Computed values

crystal  space group  method  result
monoclinic C₁₂H₈CdI₂N₄O  P2₁  r2SCAN+rVV10  zz component of the Cd electric-field-gradient tensor in its principal axis system 4.96 ×10²¹ V/m²; η of the EFG at Cd 0.26; zz component of the O electric-field-gradient tensor in its principal axis system 13.3 ×10²¹ V/m²; η of the EFG at O 0.08; magnitude of e²qQ/h at the O site 8.21 MHz; highest-frequency O NQR line 2.46 MHz
monoclinic Ba₄RhAsBr₂  P2/m  r2SCAN+rVV10  E(VB) − E(VB−1) 0.19 eV
cubic NiRhB  F4̄3m  r2SCAN  ε_2 at 3 eV excluding the intraband (Drude) term 9.6; ε_2 at 5 eV excluding the intraband (Drude) term 10
trigonal BaZr(AsO₄)₂  P3̄  HSE06  theoretical minimum direct band gap 6.17 eV; theoretical band gap including spin-orbit coupling 6.06 eV